orthorhombic Ba2ZnS3 (space group #62) / derived from AMSET without the carriers' screening of phonons (r2SCAN's bands fitted to HSE06's, with spin-orbit coupling), and from the phonons' Boltzmann equation (r2SCAN+rVV10) / peak figure of merit with electrons at 600 K for the lattice scaled from 300 K 0.133